Simulation summary

r²SCAN+D3(BJ) gives TiMoS3Se (space group P3m1) (+2.25% uniaxial strain along [11-20], other dimensions held) a softest optical mode frequency at q = 0 (negative if unstable) of 27.99 cm-1.
HSE06 gives C6H5O3N (space group P2_1) a calculated minimum direct band gap of 3.82 eV and a calculated band gap including spin-orbit coupling of 3.70 eV.
r²SCAN with spin–orbit coupling predicts that CsK3O2 (space group Pn-3m) has a split-off energy Δ_so of 0.12 eV, a valence-band spin-splitting energy of 0.00 meV, a valence-band spin-splitting coefficient α of 0.00 eV Å, a conduction-band spin splitting of 0.00 meV and a CB spin-splitting coefficient α of 0.00 eV Å.
r2SCAN predicts that niobium molybdenum germanide (Nb2Mo3Ge3) (space group I4/m) has a bulk modulus of 215 GPa.
r2SCAN predicts that HfCuIn2 (space group P4/mmm) has a total DOS at the Fermi energy calculated with SOC of 0.32 per eV per atom.
r2SCAN gives lanthanum indium germanide (La5In2Ge2) (space group Cmce) an In 5p PDOS per atom integrated over occupied states of 2.1, an occupied In 5p band centre relative to E_F of -1.06 eV, a Ge 4s PDOS per atom integrated over occupied states of 1.4, an occupied Ge 4s band centre relative to E_F of -7.89 eV, a Ge 4p PDOS per atom integrated over occupied states of 2.9 and an occupied Ge 4p band centre relative to E_F of -1.81 eV.
r²SCAN with HSE06 band edges gives a vacancy on the Ba sublattice (VBa) in barium zirconium oxide (Ba3Zr2O7) (space group I4/mmm) (4e (0, 0, 0.19)) a luminescence band width at 300 K for capture of an electron by the defect with charge -1 of 0.69 eV.
r²SCAN with the coupling to phonons predicts that molybdenum rhenium silicide (Mo4ReSi3) (space group I4/mcm) has an electronic heat capacity coefficient γ_el (r2SCAN functional) of 23.20 mJ/(mol K²).
r²SCAN-L predicts that LiNbCu4 intermetallic (space group F-43m) has a volume of 13 Å³ per atom.
r2SCAN gives CuO4Se (space group Pnma) (T/K = 600) an a-axis lattice thermal conductivity of a single 100 nm grain of 1.5 W/(m·K), an intragrain lattice thermal conductivity along b for a grain size of 100 nm of 1.4 W/(m·K) and a grain-interior phonon thermal conductivity parallel to c at 100 nm grain size of 1.2 W/(m·K).
r²SCAN+rVV10 gives Mg2P2Se6 (space group R-3) an elastic tensor component C15 of 3.0 GPa.
r2SCAN gives the (001) face of tin vanadium oxide (SnV4O12) (space group C2) (outermost layer O, subsurface half a plane of V and O, from the bulk band edges) an E_vac − E_CBM of 6.0 eV.
rev-vdW-DF2 predicts that strontium ruthenium germanide (SrRu2Ge2) (space group I4/mmm) has a volume of 20 Å³ per atom.
r2SCAN gives ScTa5C5 (space group C2/m) a total DOS at the Fermi energy calculated with SOC of 0.29 per eV per atom and a cohesive energy E_c including the spin-orbit interaction of 7.99 eV atom⁻¹.
PBEsol predicts that CuAl2-type AgIn2 has a mean density of states in a window of roughly ±0.2 eV centred on E_F of 0.399 states/eV per atom.
r2SCAN predicts that Cr3Co2Ga2 intermetallic (space group R3m) has a volume of 12 Å³ per atom.
r²SCAN with spin–orbit coupling predicts that Fe6CoRh5 intermetallic (space group Immm) has a Co orbital moment for magnetization along the b axis of 0.058 Bohr magnetons.
r²SCAN+rVV10 predicts that α-Bi2Te3 (T/K = 300) has a median speed of the phonons responsible for heat conduction along the easiest heat-flow direction of 0.99 km s⁻¹ and a κ-weighted median phonon lifetime for transport along the most conductive direction of 18 ps.
r²SCAN+rVV10 with HSE06 band edges predicts that KLaTe2(10-14) with a Nb3Se4(10-10) overlayer (remark: this method failed a lab check: a barrier's change between two metals on one substrate) has a barrier height Φ_Bn of 0.76 eV and a barrier height Φ_Bp of 1.20 eV.
r²SCAN+U predicts that magnesium manganese tin oxide (Mg2MnSnO6) (space group R3) (T/K = 300) has a κ_L of 14 W/(m·K), a k_L (no isotope scattering) of 15 W/(m·K), a lattice thermal conductivity at a grain size of 100 nm of 7.4 W/(m·K), a phonon thermal diffusivity of 4.8 mm²/s, a volumetric heat capacity at constant volume of 2.94 MJ/(m³ K) and a heat-capacity-weighted relative anharmonic linewidth (% of phonon frequency) of 1.0.
r2SCAN gives Y3InO6 (space group Cmc21) an rms displacement u_rms of Y along [100] at T = 298 K of 0.066 Å, an RMS atomic displacement (Y, b axis, 298 K) of 0.070 Å, an rms vibrational amplitude of yttrium in the c direction at 298 K of 0.065 Å, an rms displacement u_rms of In along [100] at T = 298 K of 0.091 Å, an RMS atomic displacement (In, b axis, 298 K) of 0.088 Å and an rms vibrational amplitude of indium in the c direction at 298 K of 0.060 Å.
r²SCAN, without spin-orbit coupling, over all directions predicts that Lu2O2Se (space group P-3m1) has a m_e* of 0.46 mₑ.
r2SCAN gives BaSrCa2In4 intermetallic (space group R-3m) an absorption cross section per unit volume of a small sphere in water from 400 to 700 nm of 26 μm²/μm³ and an absorption cross section per unit volume of a small sphere in water from 700 to 1350 nm of 6.5 μm²/μm³.
r²SCAN shifted to the HSE06 gap predicts that OSY (space group Cmce) has a calculated absorption onset relative to the band gap of 0.98 eV, a direct optical absorption onset E_onset at 10 μm⁻¹ of 4.46 eV, a direct contribution to the absorption coefficient at 589 nm of 0.00 per μm and an ideal PCE at 0.5 μm absorber thickness (direct transitions only) of 2.0 %.